Calculated properties

When a Hf substitutional on Ti (Hf_{Ti}) in cubic titanous fluoride (TiF3) [Pm-3m] (1 out of 8) is calculated with BLYP (remark: doubtful: it includes the strain energy of another functional's geometry), the substitution energy is -0.76 eV.

When Te substituting for P (6-fold site) in Mo2P3 [P-6m2] (1 in 21) is calculated with HSE06 hybrid DFT (remark: doubtful: it includes the strain energy of another functional's geometry), the substitution energy is 3.51 eV.

When a Br substitutional on Cl (Br_{Cl}) in rhombohedral Cl6 In1 Na3 [R-3] (1 out of 18) is calculated with rMS-RPBEl (remark: doubtful: it includes the strain energy of another functional's geometry), the substitution energy is 0.39 eV.

We ran DFT-LDA on P substituting for Se (next to 2 Pb and 4 Sn) in PbSnSe2 [P-1] (1 in 12) (remark: doubtful: it includes the strain energy of another functional's geometry) and found that its substitution energy is 1.14 eV.

When Sr substituting for K in K2AgCuTe2 [P-6m2] (1 in 8) is calculated with r2SCAN meta-GGA (remark: doubtful), the substitution energy is 0.15 eV.

When an Au substitutional on Pd (Au_{Pd}) in rhombohedral Ge1 Ni3 Pd1 Si3 [R3] (1 out of 4) is calculated with PET-OMAD-S (machine-learned potential), the substitution energy is 1.87 eV.

We ran DFT-LDA on a Zn substitutional on Cu (Zn_{Cu}) in tetragonal Al4 Cu4 La3 [I-42m] (1 out of 12) (remark: doubtful: it includes the strain energy of another functional's geometry) and found that its substitution energy is -0.14 eV.

When Ta substituting for Nb in NbRu2Pt [P4/mmm] (1 in 8) is calculated with SOGGA (remark: doubtful: it includes the strain energy of another functional's geometry), the substitution energy is -0.21 eV.

We ran GGA-PBEsol on a Cu substitutional on Mg (Cu_{Mg}) in bridgmanite (magnesium metasilicate) (1 out of 8) and found that its substitution energy is 5.51 eV.

When Sn substituting for Bi (site 2 of 2) in Sr3BiO6 [R-3] (1 in 4) is calculated with PET-OMat-S (machine-learned potential), the substitution energy is -0.50 eV.

We ran BEEF-vdW on a Ta substitutional on Fe (Ta_{Fe}) in rhombohedral bismuth iron oxide (1 out of 6) (remark: doubtful: it includes the strain energy of another functional's geometry) and found that its substitution energy is -4.11 eV.

When a Mn substitutional on vanadium (Mn_{V}) (site 2 of 3) in monoclinic Se3 V2 [Cm] (1 out of 12) is calculated with r2SCAN+rVV10 (remark: doubtful: the cells may be in different spin or electronic states, so their differences needn't come from the stated change), the substitution energy is -4.15 eV.

When a S substitutional on Se (S_{Se}) in a sheet of cobalt monoselenide (CoSe) (1 out of 18) is calculated with r2SCAN meta-GGA, the substitution energy is -0.53 eV.

We ran GGA-PBEsol on a Ge substitutional on B (Ge_{B}) in orthorhombic B1 Ga1 N1 P1 [Pmc21] (1 out of 8) and found that its substitution energy is 1.81 eV.

We ran GGA-PBEsol on Fe substituting for Ni (next to 8 Cu and 4 Ni) in RhNi5Cu6 [P2/m] (1 in 10) and found that its substitution energy is 0.07 eV.

When Te substituting for As (site 1 of 4) in Ga2AlAs2Sb [P3m1] (1 in 12) is calculated with N12 (remark: doubtful), the substitution energy is 0.59 eV.

When a Zn substitutional on Se (Zn_{Se}) in beta-indium(II) selenide [P63/mmc] (1 out of 16) is calculated with DFT-LDA (remark: doubtful: it includes the strain energy of another functional's geometry), the substitution energy is 2.74 eV.

We ran BEEF-vdW on Cd substituting for Zr in Co2ZrSi2 [I4/mmm] (1 in 5) and found that its substitution energy is 3.57 eV.

When a Pb substitutional on Ga (Pb_{Ga}) in tetragonal Ga1 Pd1 Rh1 Ti1 [I-4m2] (1 out of 8) is calculated with r2SCAN meta-GGA, the substitution energy is 1.86 eV.

When a Ge substitutional on Sb (Ge_{Sb}) in trigonal Sb2 Se5 Sn2 [P-3m1] (1 out of 8) is calculated with HSE06 hybrid DFT (remark: doubtful: it includes the strain energy of another functional's geometry), the substitution energy is 0.34 eV.

When Li substituting for Pd (next to 4 Au, 7 Pd and 1 W) in WPd4Au [Pmmm] (1 in 24) is calculated with SevenNet-l3i5 (machine-learned potential), the substitution energy is -1.05 eV.

We ran GGA-PBEsol on Li substituting for Mg (12-fold site) in Mg8LaZn4 [C2/m] (1 in 16) and found that its substitution energy is -0.08 eV.

We ran r2SCAN meta-GGA on a N substitutional on O (N_{O}) (next to 1 Ga and 1 Nb) in tetragonal Ba2 Ga1 Nb1 O6 [P4/mmm] (1 out of 24) and found that its substitution energy is 5.46 eV.

When a Sn substitutional on Ni (Sn_{Ni}) in Cu3Au-type MnNi3 (1 out of 24) is calculated with GGA-PBEsol (remark: doubtful), the substitution energy is -0.05 eV.

When a S substitutional on Se (S_{Se}) in cubic Hg1 Mg3 Se4 [P-43m] (1 out of 16) is calculated with GGA-PBEsol, the substitution energy is -0.29 eV.

When Se substituting for Po in Pb2Bi2S3Po2 [P-3m1] (1 in 8) is calculated with vdW-DF-cx (remark: doubtful: it includes the strain energy of another functional's geometry), the substitution energy is -0.41 eV.

We ran r2SCAN meta-GGA on Sn substituting for Sb in Sr3SbBr3 [Pm-3m] (1 in 4) and found that its substitution energy is 2.37 eV.

We ran PET-OMAD-S (machine-learned potential) on a Se substitutional on Te (Se_{Te}) (site 2 of 2) in orthorhombic palladium ditelluride (PdTe2) [Pnma] (1 out of 16) and found that its substitution energy is 0.14 eV.

We ran HSE06 hybrid DFT on substitutional Sb (Sb_{Co}) in face-centered cubic cobalt metal (1 out of 27) (remark: doubtful: it includes the strain energy of another functional's geometry) and found that its substitution energy is 0.58 eV.

We ran r2SCAN meta-GGA on a Ni substitutional on Co (Ni_{Co}) in tetragonal Ag1 Al2 Co1 [I-4m2] (1 out of 9) (remark: doubtful: it includes the strain energy of another functional's geometry) and found that its substitution energy is -0.66 eV.

When a Si substitutional on Ge (Si_{Ge}) (5-fold site) in tetragonal Fe2 Ge3 [P-4c2] (1 out of 24) is calculated with HSE06 hybrid DFT, the substitution energy is -0.47 eV.

We ran GGA-PBEsol on an Y substitutional on Ta (Y_{Ta}) in trigonal Ba3 O9 Sr1 Ta2 [P-3m1] (1 out of 4) and found that its substitution energy is 4.86 eV.